Simulation summary

| crystal | symmetry | theory | interband contribution to ε2 at 3 eV | interband contribution to ε2 at 5 eV |
|---|---|---|---|---|
| La2Pd2Sr | P4/mbm, No. 127 | r2SCAN | 8.5 | 5.5 |
| In5Ni2Sc4 | P2/m, No. 10 | r2SCAN | 14 | 8.3 |